DFT results

rhombohedral CuFeO2 (cuprous ferrite) in R-3, rhombohedral / r2SCAN+U / energy gain of noncollinear order over the lowest collinear state 16.8 meV per magnetic atom / stabilisation energy of non-collinear magnetic order at fixed crystal structure 19.4 meV per magnetic atom / E(lowest coplanar or collinear) − E(noncoplanar) 0.0 meV per magnetic atom / energy gain ΔE of the lowest spin order identified, collinear or noncollinear, vs. the candidate's own order 18.6 meV per magnetic atom / angle between moments on the nearest non-collinearly aligned neighbours 120 degrees / net magnetic moment per magnetic atom with unconstrained spin directions 0.00 Bohr magnetons